{"compound": "Ta3GdGe", "space_group": "Pmmn, No. 59", "method": "r2SCAN meta-GGA", "unit cell volume (Z = 2) [Å³]": 200.8}
{"compound": "RuLiO3", "space_group": "R-3, No. 148", "method": "r2SCAN meta-GGA", "unit cell volume (hexagonal axes) [Å³]": 316.8, "number of formula units Z": 6}